When Ca3 Mn1 O5 Sr1 [Cm] is calculated with r²SCAN+U, the unit cell volume (40 atoms) is 554.8 Å³.

When Na8 O11 Sn4 [P1] is calculated with r²SCAN, the unit cell volume is 290.0 Å³ and the number of formula units Z is 1.

When As3 Ga2 In2 P1 [R3m] is calculated with GGA-PBE, the unit cell volume (hexagonal axes) is 634.0 Å³ and the number of formula units Z is 3.

We ran LAK on Ba1 Ge1 Pd1 Si2 [I4mm] and found that its unit cell volume (Z = 2) is 214.1 Å³.

When F6 K1 P1 [R3̄] is calculated with r²SCAN, the unit cell volume (hexagonal axes) is 310.9 Å³ and the number of formula units Z is 3.

We ran HISS on Pb5 S1 Se4 [R3m] and found that its unit cell volume (hexagonal axes) is 1119 Å³ and its number of formula units Z is 3.

We ran PET-MAD-S 1.6+D3(BJ) (machine-learned potential) on Ag2 Rb2 Se4 Ti1 [C222] and found that its unit cell volume is 505.2 Å³ and its number of formula units Z is 2.

We ran GGA-PBEsol on gray antimony (Sb) and found that its unit cell volume (hexagonal axes) is 178.7 Å³ and its number of atoms in the cell is 6.

We ran r²SCAN+rVV10 on KCmS₂ [R3̄m] and found that its unit cell volume (hexagonal axes) is 319.3 Å³ and its number of atoms in the cell is 12.

We ran r²SCAN on Al1 Ni1 Zr1 [P6̄2m] and found that its unit cell volume (Z = 3) is 142.4 Å³.

When GaSc3N4 [Pm] is calculated with PET-OMAD-S (machine-learned potential) (remark: doubtful), the unit cell volume is 101.0 Å³ and the number of formula units Z is 1.

When Na3Ca2TaO6 [Fddd] is calculated with GGA-PBEsol, the unit cell volume is 1211 Å³ and the number of formula units Z is 8.

We ran PET-OMat-S (machine-learned potential) on Cu5 Mo1 [R32] and found that its unit cell volume (hexagonal axes, 18 atoms) is 228.3 Å³.

When Ag1 Cl2 Li1 [R3̄m] is calculated with GGA-PBEsol, the unit cell volume (hexagonal axes) is 221.4 Å³ and the number of formula units Z is 3.

We ran r²SCAN+U+rVV10 on B2 Mn1 O4 [Pbcn] and found that its unit cell volume (28 atoms) is 280.6 Å³.

When Cd1 Pb1 Se1 Te1 [P4/nmm] is calculated with GGA-PBEsol, the unit cell volume is 227.5 Å³ and the number of atoms in the cell is 8.

We ran r²SCAN on Ga8 Pt3 Sr3 [C2/m] and found that its unit cell volume is 551.0 Å³ and its number of atoms in the cell is 28.

When Ir5 Mo1 Pt3 [R3̄m] is calculated with GGA-PBEsol, the unit cell volume (hexagonal axes) is 1562 Å³, the number of atoms in the cell is 108 and the volume per atom is 14.46 Å³.

When A15 Ti₃Au is calculated with GGA-PBEsol, the unit cell volume (Z = 2) is 128.0 Å³.

We ran r²SCAN on Br2 Cl4 Cs2 Mo1 [I4/mmm] and found that its unit cell volume (Z = 2) is 592.2 Å³ and its volume per atom is 32.90 Å³.

When F1 Mo1 Na1 O3 [P2₁/m] is calculated with GGA-PBEsol, the unit cell volume is 163.1 Å³, the number of atoms in the cell is 12 and the volume per atom is 13.59 Å³.

We ran vdW-DF3-opt2 on Cl1 S1 Ti1 [Pmmn] and found that its unit cell volume (6 atoms) is 115.3 Å³.

We ran r²SCAN+rVV10 on O3 Se1 Tl2 [P3̄m1] and found that its unit cell volume is 243.1 Å³ and its number of atoms in the cell is 12.

We ran SevenNet-0 (machine-learned potential) on Bi1 La2 O6 Sc1 [R3] and found that its unit cell volume (hexagonal axes) is 475.4 Å³ and its number of formula units Z is 3.

We ran r²SCAN on Hf4 Mn1 [I4/m] and found that its unit cell volume is 196.8 Å³ and its number of atoms in the cell is 10.

We ran r²SCAN+rVV10 on As1 B1 O3 Se1 [P2₁] and found that its unit cell volume (72 atoms) is 1195 Å³.

We ran GGA-PBE on Co3 Fe6 Ti1 [Cmmm] and found that its unit cell volume is 236.4 Å³, its number of formula units Z is 2 and its volume per atom is 11.82 Å³.

We ran MACE-MPA-0 (machine-learned potential) on Ni1 Pd1 Si1 [P3m1] and found that its unit cell volume (Z = 2) is 80.96 Å³.

We ran PET-OMAD-S (machine-learned potential) on Al1 Ta1 Zr1 [P6₃/mmc] and found that its unit cell volume (Z = 2) is 109.3 Å³.

We ran r²SCAN-L on K3TlF4 [Pm-3m] and found that its unit cell volume (Z = 1) is 156.8 Å³ and its volume per atom is 19.60 Å³.

When B1 C1 Co2 La4 Zn2 [I4/mmm] is calculated with MACE-MPA-0 (machine-learned potential), the unit cell volume is 426.3 Å³ and the number of atoms in the cell is 20.

When Al7 Ca1 Mg1 Sr1 [P4̄m2] is calculated with GGA-PBEsol, the unit cell volume (Z = 2) is 437.6 Å³.